Calculated properties

CaZn2Al2 (space group P4/mmm) by PBEsol → unit-cell volume (Z = 1) 93.60 Å³
tetragonal Mg5Ga3 (space group I4/mcm) by r2SCAN → unit-cell volume 642.2 Å³, number of formula units Z 4
MgZnO2 (space group P-4m2) by MACE-MPA-0 (machine-learned potential) → unit-cell volume 49.03 Å³, number of formula units Z 1
fcc Pd by r2SCAN → unit-cell volume 59.85 Å³, number of atoms in the cell 4, volume per atom 14.96 Å³
TiNbMoCo (space group Imm2) by r2SCAN → unit-cell volume 120.0 Å³, number of atoms in the cell 8, volume per atom 14.99 Å³
Pd4Au6Po4Te7 (space group C2/m) by r2SCAN+rVV10 → unit-cell volume (Z = 2) 1013 Å³
monoclinic Ni3IrO5 (space group C2/c) by r2SCAN+U → unit-cell volume 366.5 Å³, number of formula units Z 4
orthorhombic Sb2Se3 (space group Pnma) by SevenNet-l3i5+D3(BJ) (machine-learned potential) → unit-cell volume (20 atoms) 528.2 Å³